Calculated properties

DFT-r2SCAN predicts that AlBNAs [R3m] ((101̄0) plane strained biaxially by +1.6%) has an out-of-plane strain ε⊥ for the (101̄0) orientation of -0.549 %.